Computed values

Q: What does r2SCAN meta-GGA give for Ni2TeSe (Cm)?
A: The energy above hull is 74 meV/atom, the cohesive energy is 3.73 eV/atom, the states at Fermi level is 0.61 per eV per atom, the unenhanced Sommerfeld coefficient is 5.76 mJ/(mol K²), the density is 6.67 g/cm³ and the formation energy with spin-orbit coupling is -0.195 eV/atom.

Task: estimate the r2SCAN meta-GGA result for TiTaMn (Imma).
Answer: energy above hull 123 meV/atom, cohesive energy 5.26 eV/atom, states at Fermi level 0.54 per eV per atom, unenhanced Sommerfeld coefficient 3.81 mJ/(mol K²), density 9.78 g/cm³ and formation energy with spin-orbit coupling 0.028 eV/atom

Task: estimate the r2SCAN meta-GGA result for BaCu$_6$P$_4$ (I4/mmm).
Answer: energy above hull 42 meV/atom, cohesive energy 3.90 eV/atom, states at Fermi level 0.43 per eV per atom, unenhanced Sommerfeld coefficient 11.2 mJ/(mol K²) and density 6.00 g/cm³

Q: What does r2SCAN meta-GGA give for Mg$_5$Au$_2$In$_4$ (Pbam)?
A: The energy above hull is 3 meV/atom, the cohesive energy is 2.59 eV/atom, the states at Fermi level is 0.33 per eV per atom, the unenhanced Sommerfeld coefficient is 8.5 mJ/(mol K²), the density is 6.97 g/cm³ and the formation energy with spin-orbit coupling is -0.327 eV/atom.

Q: What does r2SCAN meta-GGA give for CaPtZn$_{11}$ (C2/m)?
A: The energy above hull is 39 meV/atom, the cohesive energy is 2.11 eV/atom, the states at Fermi level is 0.30 per eV per atom, the unenhanced Sommerfeld coefficient is 9.2 mJ/(mol K²), the density is 7.88 g/cm³ and the formation energy with spin-orbit coupling is -0.259 eV/atom.

Q: What does r2SCAN meta-GGA give for ThAu$_2$Ge$_2$ (I4/mmm)?
A: The energy above hull is 72 meV/atom, the cohesive energy is 4.58 eV/atom, the states at Fermi level is 0.31 per eV per atom, the unenhanced Sommerfeld coefficient is 3.65 mJ/(mol K²), the density is 12.54 g/cm³ and the formation energy with spin-orbit coupling is -0.480 eV/atom.

Q: What does r2SCAN meta-GGA give for CaIrIn$_2$ (Cmcm)?
A: The energy above hull is 0.0 meV/atom, the cohesive energy is 4.06 eV/atom, the states at Fermi level is 0.49 per eV per atom, the unenhanced Sommerfeld coefficient is 4.56 mJ/(mol K²), the density is 8.58 g/cm³ and the formation energy with spin-orbit coupling is -0.547 eV/atom.

Task: estimate the r2SCAN meta-GGA result for ScNiCu2 (I4/mmm).
Answer: energy above hull 58 meV/atom, cohesive energy 4.37 eV/atom, states at Fermi level 0.43 per eV per atom, unenhanced Sommerfeld coefficient 4.04 mJ/(mol K²) and density 7.25 g/cm³

Q: What does r²SCAN+rVV10 give for Ca$_2$Y$_3$Se$_6$ (C2/m)?
A: The energy above hull is 3 meV/atom, the cohesive energy is 5.30 eV/atom, the states at Fermi level is 0.24 per eV per atom, the unenhanced Sommerfeld coefficient is 6.3 mJ/(mol K²) and the density is 4.67 g/cm³.

Task: estimate the r2SCAN meta-GGA result for Hf$_5$RuZn$_4$ (P4/mmm).
Answer: energy above hull 20 meV/atom, cohesive energy 4.75 eV/atom, states at Fermi level 0.28 per eV per atom, unenhanced Sommerfeld coefficient 6.7 mJ/(mol K²), density 11.93 g/cm³ and formation energy with spin-orbit coupling -0.353 eV/atom

Q: What does r2SCAN meta-GGA give for Zn (R-3m)?
A: The energy above hull is 7 meV/atom, the cohesive energy is 1.46 eV/atom, the states at Fermi level is 0.19 per eV per atom, the unenhanced Sommerfeld coefficient is 0.44 mJ/(mol K²) and the density is 7.44 g/cm³.
Experiment gives Zn (P63/mmc) a cohesive energy of 31.2 kcal/mol, or 1.35 eV per atom (298 K) and a Sommerfeld coefficient of 0.638 mJ/(mol K²) (low-temperature specific heat). Experiment gives Zn (hcp, P63/mmc) a density of 7.14 g/cm³ (293 K).

Task: estimate the r2SCAN meta-GGA result for MgNiAs (P4/nmm).
Answer: energy above hull 10 meV/atom, cohesive energy 3.59 eV/atom, states at Fermi level 0.51 per eV per atom, unenhanced Sommerfeld coefficient 3.60 mJ/(mol K²) and density 5.68 g/cm³